At the r2SCAN level, ordered CaZr0.5Ti0.5O3 [P21/c] (at 300 K) shows a lattice thermal conductivity of 4.3 W/(m K), an isotopically pure lattice thermal conductivity of 4.3 W/(m K), a lattice thermal conductivity in 100 nm grains of 3.5 W/(m K), a lattice thermal diffusivity of 1.6 mm²/s, an isochoric heat capacity of 2.73 MJ/(m³ K) and a heat capacity weighted anharmonic linewidth percent of frequency of 3.0.
According to r2SCAN with HSE06 band edges, the point defect v_F in InYF6 [Fm-3m] has a transition level above valence band (+1/0) of 5.89 eV, a transition level below conduction band (+1/0) of 2.41 eV, a transition level above valence band (0/-1) of 6.29 eV and a transition level below conduction band (0/-1) of 2.00 eV.
At the r2SCAN level, ZnHo [Pm-3m] shows an electrons per atom (filled shells, Ho 5d) of 2.6, a band centre from the Fermi level (filled shells, Ho 5d) of -1.87 eV, an electrons per atom (filled shells, Zn 3d) of 9.9 and a band centre from the Fermi level (filled shells, Zn 3d) of -7.25 eV.
According to PBEsol, TlNaSe2S [Cm] has a volume of 26.4 Å³ per atom.
At the HSE06 level, the (10-10) ordered Cd0.5Zn0.5Te surface [P3m1] (top layer ZnTe, then CdTe, from the bulk band edges) shows a surface electron affinity of 3.97 eV.
At the r2SCAN+rVV10 level, Bi3Ni3Hf3Sb [R3c] shows a density of 12.55 g/cm³ and a cohesive energy of 4.89 eV/atom.
According to r2SCAN + spin-orbit coupling, hole carriers in CaHfP2O8 [C2/m] has a highest power factor over relaxation time (300 K) of 16 ×10¹⁰ W/(m K² s), a highest power factor over relaxation time (600 K) of 23 ×10¹⁰ W/(m K² s) and a highest power factor over relaxation time (900 K) of 26 ×10¹⁰ W/(m K² s).
According to HSE06, TaHf4Sc3N8 [R-3m] has a theoretical band gap of 0.00 eV.
At the r2SCAN level, crystalline Ti3AlC4 on top of a-HfO2, with 7 O/nm² at the interface (remark: a learned potential made the glass; this method failed its lab check) shows an effective work function of 4.002 eV.
At the HISS level, Mg2CoZnCu2 [C2/m] shows a longitudinal speed of sound in a polycrystal of 5.143 km/s, a transverse speed of sound in a polycrystal of 2.664 km/s and an elastic Debye temperature of 366.1 K.
According to r2SCAN, CrRbCs2H6 [Fm-3m] has a largest spin moment within a sphere of 2.19 μB.
At the r2SCAN+U level, calcite-type chromium orthoborate (at 600 K) shows a median free path (heat carriers) of 31 nm, a median speed (heat carriers) of 4.9 km/s and a median lifetime (heat carriers) of 6.4 ps.
According to HSE06, Rh2SrP2 [P3221] has a theoretical band gap of 0.43 eV.
At the r2SCAN level, ReNbSi [P-62m] shows a states at Fermi level with spin-orbit coupling of 0.71 per eV per atom.
At the r2SCAN level, Hf2UC3 [P-3m1] shows a formation energy of -0.80 eV per atom.
According to vdW-DF2, Cs2PbH4 [I4/mmm] has a lowest optical phonon at the zone centre (negative if imaginary) of -826.0 cm⁻¹.
At the MACE-MPA-0 (machine-learned potential) level, MgCdMn4S2Se4 [P1] (remark: not the ground state; without LO-TO splitting) shows a highest zone-center phonon of 295 cm⁻¹.
According to PBEsol, Sn2AuInCu2 [P-4m2] has a volume of 19.7 Å³ per atom.
At the HSE06+BSE level, RhAgCaH6 [F-43m] (-0.75% uniaxial strain along [001]) shows a refractive index at 589 nm with excitons of 2.479.
According to r2SCAN, ruthenium oxide [I4/m] has a shear modulus of 38 GPa and a Young's modulus of 103 GPa.
At the HSE06 level, ordered Cd0.75Zn0.25Br2 [R-3m] shows a theoretical band gap of 4.10 eV.
According to r2SCAN + spin-orbit coupling, Ru4CrSc3 [P4/mmm] has a magnetic anisotropy constant of 0.16 MJ/m³.
According to r2SCAN+rVV10 with HSE06 band edges, the point defect F_O in alpha-vanadia (site 4e at 0.25 0.1 0.49) has a zero phonon line (hole capture at charge 0) of 2.41 eV, a relaxation energy (hole capture at charge 0) of 0.31 eV, a mean phonon energy (hole capture at charge 0) of 89 meV, a lower bound on the Huang Rhys factor (hole capture at charge 0) of 3.4, a classical barrier to nonradiative capture (hole capture at charge 0) of 3.60 eV and an emission peak if radiative (hole capture at charge 0) of 2.10 eV.
According to EAM (force field), Cu4Pt5 [I4/mmm] has a lowest optical phonon at the zone centre (negative if imaginary) of 92.19 cm⁻¹.
At the r2SCAN level, Pd5Sc2Ge [Pbam] shows a resistivity times mean free path along worst axis of 23.4 ×10⁻¹⁶ Ω m².
At the phonons at Γ and the response to a field (r2SCAN) level, HfCuTlS3 [P21/m] (temperature: 900, bands: hse06, carriers: electrons, doping: 19) shows a static permittivity, as AMSET was given it of 23.1 and a polar phonon's effective energy of 22 meV.
According to r2SCAN+U, the (310) NiMg3O4 surface [Pm-3m] (top layer NiO (out of MgNiO2), then a half-occupied layer of Mg2O2 and MgNiO2, from the bulk band edges) has a surface ionization energy of 5.68 eV.
According to r2SCAN, InCd2AgS4 [I-42m] has a magnetic moment of 0.00 μB per atom.
According to SCAN, Au3W [Pmmm] (on the lattice of WPt3) has a density of states within about 0.2 eV of the Fermi level of 0.494 states/eV per atom and a mean Fermi velocity of 4.871 10⁵ m/s.
At the HSE06 level, rocksalt erbium monobismuthide shows a undoped conductivity over relaxation time (300 K) of 110 ×10¹⁸ per Ω m s, a undoped conductivity over relaxation time (600 K) of 110 ×10¹⁸ per Ω m s and a undoped conductivity over relaxation time (900 K) of 120 ×10¹⁸ per Ω m s.
At the r2SCAN with HSE06 band edges level, the point defect Sn_In in indium trinitrate [Cc] shows a zero phonon line (hole capture at charge -1) of 2.71 eV, a relaxation energy (hole capture at charge -1) of 1.41 eV, a mean phonon energy (hole capture at charge -1) of 54 meV, a classical barrier to nonradiative capture (hole capture at charge -1) of 0.30 eV, an emission peak if radiative (hole capture at charge -1) of 1.30 eV and an emission width at 300 K (hole capture at charge -1) of 0.74 eV.
At the r2SCAN level, the (331) surface of half-Heusler HfIrSb [F-43m] (ending in Hf over Ir, from the bulk band edges) shows a surface electron affinity of 2.49 eV.